First-principles data

FeVO4 [I-4] was studied in r2SCAN+U, where its mean Fe spin magnetic moment including the spin polarization it induces equals 5 μB. Bi2CoO5 [#15] was studied in r²SCAN, where its mean Co spin magnetic moment including the spin polarization it induces equals 3.86 μB. Sr3Mn2ZrO9 [#164] was studied in r²SCAN, where its mean Mn spin magnetic moment including the spin polarization it induces equals 2.94 μB. Within r2SCAN+U, V2OF4 [#15] is found to have a mean V spin magnetic moment including the spin polarization it induces of 2 μB. Within r²SCAN, La2Mg4CoIr [#38] is found to have a mean Co spin magnetic moment including the spin polarization it induces of 1.51 μB. Within r²SCAN, CsTl2WBr8 [#10] is found to have a mean W spin magnetic moment including the spin polarization it induces of 1 μB. Sr2CrSbO6 [#225] was studied in r2SCAN+U, where its mean Cr spin magnetic moment including the spin polarization it induces equals 3 μB. Within r2SCAN+rVV10, Cs2ReCl6 [Fm-3m] is found to have a mean Re spin magnetic moment including the spin polarization it induces of 3 μB. Within r²SCAN, LaRhTiO6 [#5] is found to have a mean Rh spin magnetic moment including the spin polarization it induces of 1.99 μB. GeVSe3 [#2] was studied in r2SCAN+rVV10, where its mean V spin magnetic moment including the spin polarization it induces equals 2 μB. Within r²SCAN, CaCoN [#123] is found to have a mean Co spin magnetic moment including the spin polarization it induces of 1.28 μB. Within r2SCAN+U, Pb4Cu(SO4)2(OH)6 [#2] is found to have a mean Cu spin magnetic moment including the spin polarization it induces of 1 μB. Within r2SCAN+U, CrV2O6 [#7] is found to have a mean Cr spin magnetic moment including the spin polarization it induces of 3 μB. EuPt2Si2 [#139] was studied in r2SCAN+U, where its mean Eu spin magnetic moment including the spin polarization it induces equals 7.26 μB. Within r²SCAN, double perovskite Ba2YRuO6 is found to have a mean Ru spin magnetic moment including the spin polarization it induces of 2.89 μB. Na4FeO4 [#2] was studied in r²SCAN, where its mean Fe spin magnetic moment including the spin polarization it induces equals 4 μB. Fr2EuP2O7 [#15] was studied in r2SCAN+U, where its mean Eu spin magnetic moment including the spin polarization it induces equals 6.99 μB. Mn2MoGe [#139] was studied in r²SCAN, where its mean Mn spin magnetic moment including the spin polarization it induces equals 2.85 μB. MgTi2V [#123] was studied in r²SCAN, where its mean V spin magnetic moment including the spin polarization it induces equals 1.14 μB. Within r2SCAN+U, EuSi2 [#191] is found to have a mean Eu spin magnetic moment including the spin polarization it induces of 7.05 μB. YFe2P2 [I4/mmm] was studied in r²SCAN (remark: The state that began with all its spins parallel has lost its moments, and lies 7.1 meV per spin above this order in r2SCAN, which is far less than parallel spins do in the model. So its spins don't follow the model, and none of these values can be relied on), where its mean Fe spin magnetic moment including the spin polarization it induces equals 0.79 μB. Within r2SCAN+U, CaCo2F6 [P-31m] is found to have a mean Co spin magnetic moment including the spin polarization it induces of 3 μB. NiSb2F8 [#15] was studied in r2SCAN+U, where its mean Ni spin magnetic moment including the spin polarization it induces equals 2 μB. Sr2MnAlO6 [Fm-3m] was studied in r²SCAN, where its mean Mn spin magnetic moment including the spin polarization it induces equals 3.9 μB.